Q: What does r²SCAN give for NiPdAs [P-62m]?
A: The optical dielectric constant (imaginary part, 633 nm) is 19.

Task: estimate the r²SCAN result for Ba2SrMg9 [R-3m].
Answer: real part of the dielectric constant at a wavelength of 633 nm -9.8 and optical dielectric constant (imaginary part, 633 nm) 12